First-principles data

Compound  Symmetry  Case  Functional  DMFT gap in the paramagnetic phase [eV]  DMFT mass enhancement  Sommerfeld parameter γ per f.u. in dynamical mean-field theory (DMFT) [mJ/(mol K²)]  Largest persistent on-site moment along one axis in the paramagnetic DMFT solution [μ_B]  Maximum root-mean-square z component of the instantaneous local moment in DMFT [μ_B]
InVO3  Pm-3m  double counting: following, bands: pbesol, kelvin: 600  PBEsol+DMFT at 600 K, paramagnetic  0.0  1.52  11.5  0.51  1.62
Co2PdS4  Imma  double counting: fixed, bands: pbesol, kelvin: 600  PBEsol+DMFT at 600 K with a fixed double counting, paramagnetic  0.0  1.77  18.3  0.82  1.69